First-principles data

CaMnSiS4 (I222, No. 23) | r2SCAN | volume of the conventional unit cell (14 atoms) 312.3 Å³ | volume per atom 22.31 Å³
RbTlCo2Br8 (P-1, No. 2) | r²SCAN+U+rVV10 | volume of the conventional unit cell (12 atoms) 397.1 Å³ | volume per atom 33.09 Å³